At the r²SCAN+rVV10 level, triclinic CdH10C8O12 (P-1) shows a main component V_zz of the EFG tensor at Cd of -7.06 ×10²¹ V/m² and an EFG asymmetry (Cd) of 0.93.